Calculations on Zr₂Ni₉Ga (P4/mmm, No. 123) with r²SCAN yield a Ga 4p electron count per atom (filled states) of 2.6 and a centroid of the occupied Ga 4p PDOS (EF = 0) of -4.29 eV.

Calculations on LaY₂SnN (P4/mmm, No. 123) with r²SCAN yield a La 5d electron count per atom (filled states) of 2.1, a centroid of the occupied La 5d PDOS (EF = 0) of -2.49 eV, a La 4f electron count per atom (filled states) of 0.2, a centroid of the occupied La 4f PDOS (EF = 0) of -2.30 eV, an Y 4d electron count per atom (filled states) of 1.8 and a centroid of the occupied Y 4d PDOS (EF = 0) of -2.32 eV.

Calculations on Ag2Au3Al (Cmmm) with r²SCAN yield an Ag 4d electron count per atom (filled states) of 9.9, a centroid of the occupied Ag 4d PDOS (EF = 0) of -4.69 eV, an Au 5d electron count per atom (filled states) of 9.7, a centroid of the occupied Au 5d PDOS (EF = 0) of -4.95 eV, an Al 3p electron count per atom (filled states) of 2.5 and a centroid of the occupied Al 3p PDOS (EF = 0) of -4.64 eV.

With r²SCAN+rVV10, we obtain for Li₂Pd(OH)₆ (P3̄, No. 147) a Pd 4d electron count per atom (filled states) of 7.9, a centroid of the occupied Pd 4d PDOS (E_VBM = 0) of -3.32 eV, an O 2p electron count per atom (filled states) of 5.0, a centroid of the occupied O 2p PDOS (E_VBM = 0) of -3.12 eV, a H 1s electron count per atom (filled states) of 0.3 and a centroid of the occupied H 1s PDOS (E_VBM = 0) of -5.83 eV.

Calculations on Cs₄Au₇Sn₂ (R3̄m, No. 166) with r²SCAN yield a Sn 5p electron count per atom (filled states) of 3.1 and a centroid of the occupied Sn 5p PDOS (EF = 0) of -2.83 eV.

With r²SCAN+rVV10, we obtain for RbKAgCl₃ (P2₁/m, No. 11) a Cl 3p electron count per atom (filled states) of 5.7 and a centroid of the occupied Cl 3p PDOS (E_VBM = 0) of -1.37 eV.

With r²SCAN, we obtain for Nb₃Mn₂Fe (P4/mmm, No. 123) a Nb 4d electron count per atom (filled states) of 4.3, a centroid of the occupied Nb 4d PDOS (EF = 0) of -2.74 eV, a Mn 3d electron count per atom (filled states) of 5.9, a centroid of the occupied Mn 3d PDOS (EF = 0) of -1.93 eV, a Fe 3d electron count per atom (filled states) of 6.8 and a centroid of the occupied Fe 3d PDOS (EF = 0) of -2.18 eV.

With r²SCAN, we obtain for ZrTa₂C₂ (Immm, No. 71) a Zr 4d electron count per atom (filled states) of 3.0, a centroid of the occupied Zr 4d PDOS (EF = 0) of -2.86 eV, a Ta 5d electron count per atom (filled states) of 3.8, a centroid of the occupied Ta 5d PDOS (EF = 0) of -3.40 eV, a C 2p electron count per atom (filled states) of 3.3 and a centroid of the occupied C 2p PDOS (EF = 0) of -4.33 eV.